DFT results

Co2PdPtNi8 (No. 12) by r²SCAN (remark: another spin order may be lower) → total magnetic moment 10.84 μB per formula unit
Cu2SiO4 (No. 121) by r2SCAN+rVV10 (remark: not the ground state) → total magnetic moment 2.00 μB per formula unit
BeSiAsP (No. 9) by r²SCAN → total magnetic moment 0.00 μB per formula unit
Ba6PbGe14Si9O54 (Pm) by r²SCAN → total magnetic moment 0.00 μB per formula unit
TiP2S6 (No. 43) by r²SCAN → total magnetic moment 0.00 μB per formula unit
OsTcO4 (P21) by r²SCAN → total magnetic moment 0.00 μB per formula unit
RbTl4F5 (No. 139) by HSEsol → total magnetic moment 0.00 μB per formula unit
SmRhIn5 (P4/mmm) by r²SCAN (remark: 4f moments left out) → total magnetic moment 0.00 μB per formula unit
ScSeCl (No. 59) by r2SCAN+rVV10 → total magnetic moment 0.00 μB per formula unit
BaPtSi (No. 198) by GGA-PBEsol → total magnetic moment 0.00 μB per formula unit
ScPTe (No. 129) by r2SCAN+D4 → total magnetic moment 0.00 μB per formula unit
GdMn2Si2 (I4/mmm) by GGA-PBEsol (remark: another spin order may be lower) → total magnetic moment 10.35 μB per formula unit
AcPdGe3 (No. 107) by r²SCAN → total magnetic moment 0.00 μB per formula unit
Sr4Ru3O10 (No. 139) by r²SCAN → total magnetic moment 6.07 μB per formula unit
Ho2Ge2O7 (No. 227) by r²SCAN (remark: 4f moments left out) → total magnetic moment 0.00 μB per formula unit
PtAuF6 (P-1) by r²SCAN → total magnetic moment 1.00 μB per formula unit
SrEu3O4 (No. 221) by r2SCAN+rVV10 → total magnetic moment 20.95 μB per formula unit
Na5CoSO2 (No. 123) by revTPSS (remark: other calculations of this phase find no net moment) → total magnetic moment 2.00 μB per formula unit
LaRh3B2 (P6/mmm) by r²SCAN → total magnetic moment 0.00 μB per formula unit
Mn2Fe5Al (I4/mmm) by HISS (remark: doubtful: the run may have ended in a false, metastable or unconverged electronic or spin state) → total magnetic moment 17.31 μB per formula unit
MnNi2Ir (P4/mmm) by r²SCAN → total magnetic moment 4.70 μB per formula unit
Ba4BeO5 (No. 4) by r²SCAN → total magnetic moment 0.00 μB per formula unit
cubic FeGe by optB88-vdW → total magnetic moment 1.0 μB per formula unit
Er2CCl2 (P-3m1) by HSE06+D3(BJ) (remark: another spin order may be lower) → total magnetic moment 6.0 μB per formula unit